Q: What does revTPSS give for orthorhombic iron disilicide?
A: The spin moment of iron is 0.00 Bohr magnetons.

Task: estimate the r²SCAN result for spinel CdFe2O4 (space group Fd-3m).
Answer: spin moment of iron 3.90 Bohr magnetons

Task: estimate the vdW-DF-cx result for Fe₃Al₂Si₃O₁₂ (space group #230).
Answer: spin moment of iron 3.45 Bohr magnetons